DFT results

r²SCAN gives the (101) surface of Ba2CuWO6 [I4/mmm] (ending in half a plane of Cu over BaO2) a Cu surface-atom displacement along the outward normal, referenced to the slab center of -0.79 Å.

r²SCAN predicts that the (001) surface of beta-PdZn [P4/mmm, No. 123] (outermost layer a half layer of Zn, subsurface Pd) has a Zn surface-atom displacement along the outward normal, referenced to the slab center of -0.28 Å.

r2SCAN+rVV10 gives the (111) surface of cubic Cs2IrCl6 [Fm-3m, No. 225] (outermost layer Cs, subsurface 3 Cl) a Cs surface-atom displacement along the outward normal, referenced to the slab center of -0.06 Å.

r²SCAN predicts that the (201) surface of monoclinic La2Bi4O9 [C2, No. 5] (outermost layer O, subsurface Bi and O) has an O surface-atom displacement along the outward normal, referenced to the slab center of -0.22 Å.

r²SCAN predicts that the (100) surface of tetragonal CaLaMgZn [P4mm, No. 99] (outermost layer a half layer of MgZn, subsurface CaLa) has a Mg surface-atom displacement along the outward normal, referenced to the slab center of 0.16 Å and a Zn surface-atom displacement along the outward normal, referenced to the slab center of -0.20 Å.

r2SCAN+rVV10 gives the (01-12) surface of rhombohedral Ba3Al3P5 [R-3c, No. 167] (outermost layer Al, subsurface P and Ba) an Al surface-atom displacement along the outward normal, referenced to the slab center of -0.33 Å.

r²SCAN gives the (10-10) surface of Cs2S2O6 [P63mc] (ending in half a plane of Cs over O) a Cs surface-atom displacement along the outward normal, referenced to the slab center of -0.29 Å.

r2SCAN+rVV10 predicts that the (110) surface of Ag2ZnI4 [Pmn21] (ending in I over AgI) has an I surface-atom displacement along the outward normal, referenced to the slab center of 0.11 Å.

r²SCAN gives the (10-10) surface of hexagonal Sr2Pt3In4 [P-62m, No. 189] (outermost layer PtIn, subsurface Sr) an In surface-atom displacement along the outward normal, referenced to the slab center of -0.09 Å and a Pt surface-atom displacement along the outward normal, referenced to the slab center of -0.30 Å.

r²SCAN gives the (110) surface of orthorhombic Mg2TaN3 [Cmc2_1, No. 36] (outermost layer N, subsurface MgTaN) a N surface-atom displacement along the outward normal, referenced to the slab center of -0.06 Å.

r2SCAN+rVV10 predicts that the (100) surface of tetragonal AuAlSe2 [P4_2/m, No. 84] (outermost layer a half layer of Au, subsurface Se) has an Au surface-atom displacement along the outward normal, referenced to the slab center of -1.17 Å.

r²SCAN predicts that the (010) surface of monoclinic Ge(TeO3)2 [P2_1/c, No. 14] (outermost layer O, subsurface O, TeO and Ge) has an O surface-atom displacement along the outward normal, referenced to the slab center of 0.39 Å.

r²SCAN predicts that the (11-2) surface of monoclinic La2Ti2SiO9 [C2/m, No. 12] (outermost layer O, subsurface O and 2 O) has an O surface-atom displacement along the outward normal, referenced to the slab center of -0.16 Å.

r2SCAN+rVV10 predicts that the (100) surface of monoclinic Pb3SI3Br [P2_1/m, No. 11] (outermost layer I, subsurface I and Pb) has an I surface-atom displacement along the outward normal, referenced to the slab center of 0.07 Å.

r2SCAN+rVV10 gives the (100) surface of SbAsTe3 [C2/m] (ending in Te over AsTe) a Te surface-atom displacement along the outward normal, referenced to the slab center of -0.03 Å.

r²SCAN gives the (001) surface of tetragonal ErMn2Si2 [I4/mmm, No. 139] (outermost layer a half layer of Er, subsurface Si) an Er surface-atom displacement along the outward normal, referenced to the slab center of -0.28 Å.

r²SCAN predicts that the (11-2) surface of monoclinic Gd5Ru2O12 [C2/m, No. 12] (outermost layer O, subsurface RuO4) has an O surface-atom displacement along the outward normal, referenced to the slab center of -0.04 Å.

r²SCAN predicts that the (101) surface of tetragonal RbAlF4 [P4/mbm, No. 127] (outermost layer a half layer of F, subsurface a half layer of F, RbAl, 2 F, 2 F and RbAl) has a F surface-atom displacement along the outward normal, referenced to the slab center of 0.17 Å.

r2SCAN+rVV10 predicts that the (101) surface of tetragonal BaCdSbF [P4/nmm, No. 129] (outermost layer Ba, subsurface CdF) has a Ba surface-atom displacement along the outward normal, referenced to the slab center of -0.31 Å.

r²SCAN predicts that the (010) surface of Ba2ZnO3 [C2/c] (ending in half a plane of Zn4O2 over Ba2O3) has a Zn surface-atom displacement along the outward normal, referenced to the slab center of -0.35 Å and an O surface-atom displacement along the outward normal, referenced to the slab center of 0.13 Å.

r2SCAN+rVV10 predicts that the (100) surface of InSe [Pnnm] (ending in Se over In and Se) has a Se surface-atom displacement along the outward normal, referenced to the slab center of 0.35 Å.

r2SCAN+rVV10 predicts that the (100) surface of orthorhombic BaCu2Te2 [Pnma, No. 62] (outermost layer Ba, subsurface Te) has a Ba surface-atom displacement along the outward normal, referenced to the slab center of -0.63 Å.

r²SCAN predicts that the (021) surface of monoclinic LaBiO4 [C2/c, No. 15] (outermost layer a half layer of O, subsurface O, a half layer of O and O) has an O surface-atom displacement along the outward normal, referenced to the slab center of -1.22 Å.

r²SCAN gives the (100) surface of WAlB MAB phase (outermost layer WAlB, subsurface WAlB) a B surface-atom displacement along the outward normal, referenced to the slab center of -0.07 Å, a W surface-atom displacement along the outward normal, referenced to the slab center of -0.16 Å and an Al surface-atom displacement along the outward normal, referenced to the slab center of 0.19 Å.